Simulation summary

* hexagonal ordered Rb2.5Na0.5Bi (space group P63/mmc): r2SCAN+rVV10 field gradient Vzz (Na) -3.11 ×10²¹ V/m², field gradient's asymmetry (Na) 0.00, quadrupole coupling size (Na) 7.82 MHz, highest NQR line (Na) 3.91 MHz, field gradient Vzz (Bi) 9.34 ×10²¹ V/m², field gradient's asymmetry (Bi) 0.00
* trigonal C10H8N4S (space group P3221): r2SCAN+rVV10 field gradient Vzz (S) 15.7 ×10²¹ V/m², field gradient's asymmetry (S) 0.40, quadrupole coupling size (S) 26.3 MHz, highest NQR line (S) 13.5 MHz
* hexagonal Ca3Mg4 (space group P63/m): DFT-r2SCAN field gradient Vzz (Ca) -1.04 ×10²¹ V/m², field gradient's asymmetry (Ca) 0.43, quadrupole coupling size (Ca) 1.02 MHz, highest NQR line (Ca) 0.215 MHz
* monoclinic Sn(NH3)2F4 (space group P21/c): r2SCAN+rVV10 field gradient Vzz (Sn) -7.92 ×10²¹ V/m², field gradient's asymmetry (Sn) 0.63, field gradient Vzz (N) -2.79 ×10²¹ V/m², field gradient's asymmetry (N) 0.14, quadrupole coupling size (N) 1.38 MHz, highest NQR line (N) 1.08 MHz
* tetragonal ScZr2Rh (space group P4mm): DFT-r2SCAN field gradient Vzz (Sc) 0.48 ×10²¹ V/m², field gradient's asymmetry (Sc) 0.00, quadrupole coupling size (Sc) 2.55 MHz, highest NQR line (Sc) 0.546 MHz, field gradient Vzz (Rh) -1.61 ×10²¹ V/m², field gradient's asymmetry (Rh) 0.00
* CaHfWO6 (space group P-31c): DFT-r2SCAN field gradient Vzz (Ca) 0.07 ×10²¹ V/m², field gradient's asymmetry (Ca) 0.00, quadrupole coupling size (Ca) 0.069 MHz, highest NQR line (Ca) 0.015 MHz, field gradient Vzz (Hf) 12.5 ×10²¹ V/m², field gradient's asymmetry (Hf) 0.00
* MnNi4Al (space group C2/m): DFT-r2SCAN field gradient Vzz (Mn) -1.55 ×10²¹ V/m², field gradient's asymmetry (Mn) 0.48, quadrupole coupling size (Mn) 12.4 MHz, highest NQR line (Mn) 3.56 MHz, field gradient Vzz (Al) -0.32 ×10²¹ V/m², field gradient's asymmetry (Al) 0.12
* orthorhombic ordered LaGe1.5Si0.5 (space group Fmmm): DFT-r2SCAN field gradient Vzz (Si) -2.54 ×10²¹ V/m², field gradient's asymmetry (Si) 0.99